DFT results

At the PBEsol level, Nb4V2CN5 [#156] shows a volume of the conventional unit cell of 118.3 Å³ and a number of formula units Z of 1. According to r2SCAN+rVV10, Sr2TeS [#166] has a unit cell volume (hexagonal axes) of 382.1 Å³ and a number of formula units Z of 3.